Sr4Ga6O13 (Iba2) | HSE06 | cell volume V (92 atoms): 1136 Å³
CaZn₉Al₂ (I4₁/amd) | r2SCAN | cell volume V (Z = 4): 767.5 Å³ | volume per atom: 15.99 Å³
NaTlSe (P4/nmm) | r2SCAN | cell volume V: 167.8 Å³ | number of atoms in the cell: 6
chromium niobate (Cmmm) | r2SCAN+U | cell volume V: 130.2 Å³ | number of formula units Z: 2
Ta₃Ru₂ (R3̄m) | PBEsol | cell volume V (hexagonal axes): 246.7 Å³ | number of formula units Z: 3
Mg3ZnGe4O12 (C2) | SevenNet-l3i5 (machine-learned potential) | cell volume V: 455.1 Å³ | number of atoms in the cell: 40 | volume per atom: 11.38 Å³
Al₅N₄Sb (I4̄m2) | LDA | cell volume V: 262.4 Å³ | number of atoms in the cell: 20
NiAs-type chromium arsenide | LDA | cell volume V: 59.57 Å³ | number of formula units Z: 2 | volume per atom: 14.89 Å³
MgHg2Zn2Se5 (Imm2) | PBEsol+D3(BJ)+U | cell volume V: 493.1 Å³ | number of formula units Z: 2
ordered AlP₀.₈As₀.₂ (I4̄) | PBEsol | cell volume V: 418.5 Å³ | number of atoms in the cell: 20
Ba₃OsRu₂Rh₃P₆ (F222) | HSE06 | cell volume V (60 atoms): 1182 Å³
SrCaCdGa (F-43m) | r2SCAN | cell volume V (16 atoms): 455.5 Å³
ScSbO₄ (Cmmm) | r2SCAN | cell volume V (Z = 2): 142.9 Å³ | volume per atom: 11.91 Å³
CuMg₃O₄ (I4₁/acd) | r2SCAN+U+rVV10 | cell volume V: 594.6 Å³ | number of atoms in the cell: 64
Ba₄Zr₃O₁₀ (I4/mmm) | r2SCAN+rVV10 | cell volume V (34 atoms): 529.7 Å³
NaBF4 (I-4) | r2SCAN+rVV10 | cell volume V: 136.1 Å³ | number of atoms in the cell: 12
calcite-type FeBO3 (R-3c) | r2SCAN | cell volume V (hexagonal axes): 268.2 Å³ | number of atoms in the cell: 30
SnPbSi₄C₅Ge (Cm) | PBEsol | cell volume V: 328.7 Å³ | number of atoms in the cell: 24 | volume per atom: 13.69 Å³
ZrTiN₂ (P4/mmm) | LDA | cell volume V: 42.08 Å³ | number of formula units Z: 1
smithsonite (ZnCO3) (R-3c) | PET-MAD-S 1.6 (machine-learned potential) | cell volume V (hexagonal axes): 280.2 Å³ | number of atoms in the cell: 30 | volume per atom: 9.339 Å³
Al₂Rh₄O₉ (P3̄c1) | HSE06 | cell volume V (30 atoms): 293.7 Å³ | volume per atom: 9.790 Å³
Co₇Ge₃ (C2/m) | PBEsol | cell volume V: 220.3 Å³ | number of atoms in the cell: 20 | volume per atom: 11.01 Å³
TiCrMo (Imma) | PET-OMat-S (machine-learned potential) | cell volume V (Z = 4): 181.9 Å³
wurtzite magnesium telluride | PBE | cell volume V (Z = 2): 138.0 Å³ | volume per atom: 34.51 Å³